Computed values

cubic ScTaAl₄ in F-43m by PBEsol → volume of the unit cell (24 atoms) 393.5 Å³
cubic ZrB₁₂ in Fm-3m by PBE+D3 → unit cell volume 396.2 Å³, number of atoms in the cell 52
tetragonal MgSO₄ in I4₁/amd by PBEsol → conventional cell volume (24 atoms) 246.5 Å³
triclinic Sr₆NiI₁₀ in P-1 by r2SCAN → unit-cell volume (Z = 1) 778.8 Å³
Pt2IrO6 in P42/mnm by r2SCAN → unit cell volume (18 atoms) 195.1 Å³
orthorhombic DyNiGa₄ in Cmcm by PBE → cell volume V (Z = 4) 413.5 Å³
monoclinic Sr₃Pd₂Cu₄ in C2/m by r2SCAN → unit-cell volume (Z = 2) 402.8 Å³
LaSrSb2As2 in Amm2 by PBEsol → volume of the unit cell (12 atoms) 324.7 Å³
cubic ordered Al₀.₂₅Ga₀.₇₅Sb in P-43m by PET-OMAD-S (machine-learned potential) → volume of the unit cell (8 atoms) 229.4 Å³
tetragonal VWO₅ in I4mm by CHGNet 0.3.0 (machine-learned potential) → conventional cell volume (14 atoms) 243.3 Å³
monoclinic Sc₆Sb₃AsSe₂ in C2/m by r2SCAN → cell volume V 548.7 Å³, number of atoms in the cell 24
tetragonal YGeTe in P4/nmm by PET-MAD-S 1.6 (machine-learned potential) → volume of the unit cell 153.4 Å³, number of atoms in the cell 6